Computed values

Y4CoCuS2 in Amm2; PBEsol+DMFT; electronic specific-heat coefficient γ 13.904 mJ/(mol K²)
tetragonal Y3ZrPd12 in P4/mmm; r2SCAN; energy above hull (E_hull) 1 meV per atom; E_coh per atom 5.09 eV per atom; DOS at EF 0.25 per eV per atom; Sommerfeld constant without mass enhancement 9.3 mJ/(mol K²); D_calc 10.07 g/cm3
ScNbCo4 in F-43m, +2% biaxial strain in the (110) plane; PBEsol+DMFT; electronic specific-heat coefficient γ 26.016 mJ/(mol K²)
orthorhombic TaWRu4 in Cmmm; PBEsol+DMFT; electronic specific-heat coefficient γ 14.466 mJ/(mol K²)
monoclinic NbMnNi4 in C2/m; r2SCAN; energy above hull (E_hull) 109 meV per atom; E_coh per atom 4.89 eV per atom; DOS at EF 0.51 per eV per atom; Sommerfeld constant without mass enhancement 7.20 mJ/(mol K²); D_calc 8.75 g/cm3
monoclinic La3Ru2Pb3 in C2/m; PBEsol+DMFT; electronic specific-heat coefficient γ 12.736 mJ/(mol K²)
orthorhombic Sr2IrGe in Amm2; r2SCAN; energy above hull (E_hull) 51 meV per atom; E_coh per atom 4.19 eV per atom; DOS at EF 0.48 per eV per atom; Sommerfeld constant without mass enhancement 4.48 mJ/(mol K²); D_calc 6.50 g/cm3; ΔEf with SOC -0.529 eV per atom
tetragonal SrMgBiH in P4/nmm, element: H; r2SCAN, harmonic, at constant volume; harmonic heat capacity CV at 298 K (r2SCAN) 80.8 J/(mol K)
hcp Cd; r2SCAN; energy above hull (E_hull) 0.0 meV per atom; E_coh per atom 1.07 eV per atom; DOS at EF 0.23 per eV per atom; Sommerfeld constant without mass enhancement 0.54 mJ/(mol K²); D_calc 8.44 g/cm3; vs observed: cohesive energy 112 kJ/mol, or 1.16 eV per atom (hcp, atomisation energy), Sommerfeld coefficient 0.69 mJ/(mol K²) (hexagonal), density 8647 kg/m³, or 8.647 g/cm³ (hexagonal)
orthorhombic TbMn2 in Cmcm; r2SCAN; energy above hull (E_hull) 10 meV per atom; DOS at EF 0.82 per eV per atom; Sommerfeld constant without mass enhancement 5.79 mJ/(mol K²); D_calc 7.57 g/cm3; total magnetic moment μ_tot excluding 4f electrons 0.02 μB per formula unit
orthorhombic Ba4AuSe3 in Pmmm; r2SCAN+rVV10; energy above hull (E_hull) 83 meV per atom; E_coh per atom 4.50 eV per atom; DOS at EF 0.52 per eV per atom; Sommerfeld constant without mass enhancement 9.76 mJ/(mol K²); D_calc 5.64 g/cm3; ΔEf with SOC -1.902 eV per atom
tetragonal Ti2TaPtN in P4/mmm; r2SCAN; energy above hull (E_hull) 85 meV per atom; E_coh per atom 6.70 eV per atom; DOS at EF 0.56 per eV per atom; Sommerfeld constant without mass enhancement 6.55 mJ/(mol K²); D_calc 11.53 g/cm3; ΔEf with SOC -1.147 eV per atom
Ce2Pd9Sb3 in Cmcm; r2SCAN; energy above hull (E_hull) 0.0 meV per atom; E_coh per atom 4.49 eV per atom; DOS at EF 0.52 per eV per atom; Sommerfeld constant without mass enhancement 17.1 mJ/(mol K²); D_calc 10.13 g/cm3; ΔEf with SOC -0.732 eV per atom
rhombohedral LaAu8Bi3 in R3m; r2SCAN; energy above hull (E_hull) 51 meV per atom; E_coh per atom 3.42 eV per atom; DOS at EF 0.23 per eV per atom; Sommerfeld constant without mass enhancement 6.6 mJ/(mol K²); D_calc 14.81 g/cm3; ΔEf with SOC -0.221 eV per atom
trigonal K2PdNiH6 in P-3m1; PBEsol+DMFT; electronic specific-heat coefficient γ 3.26 mJ/(mol K²)
cubic ordered W0.375Mo0.625 in Im-3m; PBEsol; lowest optical phonon frequency at Γ (imaginary shown as negative) 127.4 cm-1; directionally averaged linear coefficient of thermal expansion (CTE) at room temperature 4.725 10⁻⁶/K; Gruneisen gamma at room temperature 1.669; molar heat capacity at constant pressure and 300 K 23.81 J/(mol K); absolute entropy at 298.15 K 29.91 J/(mol K)
B1 ScN; r2SCAN; directionally averaged linear coefficient of thermal expansion (CTE) at room temperature 7.401 10⁻⁶/K; Gruneisen gamma at room temperature 1.745; molar heat capacity at constant pressure and 300 K 37.90 J/(mol K); absolute entropy at 298.15 K 29.70 J/(mol K); vs observed: linear thermal expansion coefficient 8.4 10⁻⁶/K (face-centred cubic, 293 to 1343 K), heat capacity 37.1 J/(mol K) (298.15 K), standard entropy 7.1 cal/(mol K) (298 K)
monoclinic AgMnV2O7 in C2; r2SCAN+U; S_vib(50 K) 32 J/(mol K); S_vib(100 K) 80 J/(mol K); S_vib(200 K) 173 J/(mol K); S_vib(298 K) 248 J/(mol K); S_vib(600 K) 410 J/(mol K); S_vib(1000 K) 542 J/(mol K)
tetragonal Ni2CuSn in I4/mmm, (001)-plane biaxial strain: +1%; PBEsol+DMFT; electronic specific-heat coefficient γ 7.684 mJ/(mol K²)
tetragonal Ti2FeCo in P4/mmm; PBEsol+DMFT; electronic specific-heat coefficient γ 13.100 mJ/(mol K²)
hexagonal Hf3ZrBe2Ge2Te2 in P-6m2, element: Ge; r2SCAN+rVV10, harmonic; r2SCAN first phonon gap ω_top/ω_bottom (no gap = 1) 1.07; zero-point energy (ZPE) calculated with r2SCAN 42.8 meV per atom; DFT (r2SCAN) vibrational entropy at T = 298 K 294 J/(mol K); centroid of the Ge-projected phonon DOS calculated with r2SCAN 215 cm-1; germanium mean force constant ⟨F⟩ calculated with r2SCAN 233 N/m; 1D u_rms(Ge) at 0 K (r2SCAN) 0.0353 Å
cubic Nb6PtAu in Pm-3; PBEsol+DMFT; electronic specific-heat coefficient γ 30.928 mJ/(mol K²)
hexagonal Ca2Zn6Ge3 in P-62m; r2SCAN; energy above hull (E_hull) 0.0 meV per atom; E_coh per atom 2.61 eV per atom; DOS at EF 0.18 per eV per atom; Sommerfeld constant without mass enhancement 4.7 mJ/(mol K²); D_calc 5.59 g/cm3
PdGaO2 in P63/mmc; PBEsol+DMFT; electronic specific-heat coefficient γ 1.544 mJ/(mol K²)